Calculated properties

Formula & Space group & System & Functional & Mean in-plane tensile surface stress [N/m] \\
\hline
TmNiGa2 (021) & Cmcm, #63 & top layer Tm, then Ga & r2SCAN meta-GGA & 2.2 \\
ZrPtGe (210) & Pnma, #62 & top layer Ge, then Zr & r2SCAN meta-GGA & 2.2 \\
orthorhombic nickel germanide (001) & Pnma, #62 & top layer Ge, then Ni & r2SCAN meta-GGA & 1.0 \\
LaMnCoSi2 (001) & I-4m2, #119 & top layer a half-occupied layer of La, then Si & r2SCAN meta-GGA & 0.8 \\
TiCr2AlC2 (chromium titanium aluminum carbide) & P63/mmc, #194 & (10-12) slab, top layer Cr, then a half-occupied layer of Al2C2, Cr, C and 2 Ti & r2SCAN meta-GGA & 1.8 \\
CuHg2GaS4 (110) & I-4, #82 & top layer a half-occupied layer of CuHg, then S & r2SCAN meta-GGA & 0.1 \\
magnetite (Fe3O4) & Fd-3m & (110) surface, ending in half a plane of FeO2 over Fe2O2 & r2SCAN meta-GGA & -0.6 \\
EuB6 & Pm-3m & (111) surface, ending in 3 B over Eu & r2SCAN meta-GGA & 0.8 \\
Hg4Te3Se (010) & Pmn21, #31 & top layer Hg, then HgTeSe & r²SCAN+rVV10 & 0.2 \\
Ho2Al (101) & Pnma, #62 & top layer Al, then Ho and 2 Ho & r2SCAN meta-GGA & 0.7 \\
In3AlAs4 (100) & P-43m, #215 & top layer a half-occupied layer of In, then 2 As & r²SCAN+rVV10 & 0.4 \\
CaMoSiO5 (100) & C2/c, #15 & top layer O, then O and CaMoSiO & r²SCAN+U & 2.5 \\
Zr6ON (10-10) & R32, #155 & top layer Zr6ON, then Zr6ON & r2SCAN meta-GGA & 1.8 \\
Cr2C & Pnnm & (101) surface, ending in Cr over C & r2SCAN meta-GGA & 1.6 \\
SrCu9Sn4 & I4/mcm & (001) surface, ending in half a plane of Sr over 2 Cu & r2SCAN meta-GGA & 0.8 \\
TiCrAl6 (112) & P4/mmm, #123 & top layer TiCrAl6, then TiCrAl6 & r2SCAN meta-GGA & 1.6 \\
CuMnSbO6 & P42nm & (100) surface, ending in 3 O over CuMnSb, pattern: 1 of 2 that end so & r²SCAN+U & 2.7 \\
cotunnite-type CaH2 & Pnma & (100) surface, ending in H over H and Ca & r2SCAN meta-GGA & 0.8 \\
Al2Te5 (10-1) & C2/m, #12 & top layer a half-occupied layer of Te, then Te and Te & r²SCAN+rVV10 & 0.0 \\
Ba2UO2(PO4)2 (20-1) & C2/m, #12 & top layer Ba, then O & r2SCAN meta-GGA & -0.2 \\
Ca2Au2Pb (201) & P4/mbm, #127 & top layer Au, then Ca & r2SCAN meta-GGA & 0.5 \\
ErRh2Si2 (103) & I4/mmm, #139 & top layer Rh, then Si & r2SCAN meta-GGA & 0.2 \\
rock-salt lead selenide (210) & Fm-3m, #225 & top layer PbSe, then PbSe & r²SCAN+rVV10 & 0.0 \\
α-Fe6Ga5 (11-1) & - & top layer a half-occupied layer of Fe, then Ga & r2SCAN meta-GGA & 2.1 \\
Pd3Se2 (10-11) & R32, #155 & top layer PdSe, then Pd & r2SCAN meta-GGA & 0.6 \\
KNbS2 (10-10) & P63/mmc, #194 & top layer a half-occupied layer of KNb, then S & r2SCAN meta-GGA & 0.4 \\
Ba2LaCu2TaO8 & P4/mmm & (102) surface, ending in half a plane of LaO over O & r2SCAN meta-GGA & 1.0 \\
Heusler ThAu2In (111) & - & top layer a half-occupied layer of In, then Au & r2SCAN meta-GGA & 1.6 \\
In2Se5 (40-1) & C2/m, #12 & top layer Se, then Se and In & r²SCAN+rVV10 & 0.1 \\
CsHg & P-1 & (010) surface, ending in Cs over Hg & r2SCAN meta-GGA & 0.2 \\
ThZn4 (112) & I4/mmm, #139 & top layer Zn, then ThZn2 & r2SCAN meta-GGA & 1.2 \\
TiBi2 (010) & Fddd, #70 & top layer a half-occupied layer of Ti2Bi2, then Bi & r2SCAN meta-GGA & 1.6 \\